Computed values

Al₄PbBaO₈ (Pmn2₁) | DFT (r2SCAN) | volume of the conventional unit cell (Z = 2) 404.9 Å³
AlRuSc₆ (I4/mmm) | DFT (r2SCAN) | unit cell volume (Z = 2) 345.0 Å³
PtRhFe (I4mm) | DFT-PBEsol (remark: not the ground state) | cell volume 79.92 Å³ | number of atoms in the cell 6
Fe₃CrZr₄ (P4/mmm) | PET-OMat-S (machine-learned potential) | unit cell volume (8 atoms) 130.0 Å³
Au₂IrRu (I4̄m2) | OFR2 | unit cell volume 122.4 Å³ | number of formula units Z 2
CaRh2Ge2 (I4/mmm) | r2SCAN+rVV10 | cell volume V 176.5 Å³ | number of formula units Z 2
Zr₃GeO₈ (R3̄m) | DFT-PBEsol | volume of the unit cell (hexagonal axes, 36 atoms) 375.5 Å³
ScTlO₃ (R3̄) | hybrid DFT (HSE06) | unit cell volume (hexagonal axes) 385.5 Å³ | number of formula units Z 6 | volume per atom 12.85 Å³
Zr₃Si₃N₈ (R3) | DFT-PBE | conventional cell volume (hexagonal axes, Z = 3) 505.2 Å³
La4GeTe2Se (P2/m) | r2SCAN+rVV10 | conventional cell volume (8 atoms) 253.1 Å³ | volume per atom 31.64 Å³
Hg₃CdMgS₅ (R3m) | BEEF-vdW | unit cell volume (hexagonal axes) 797.7 Å³ | number of formula units Z 3
beta-lithium nitride | DFT (r2SCAN) | volume of the unit cell 67.68 Å³ | number of atoms in the cell 8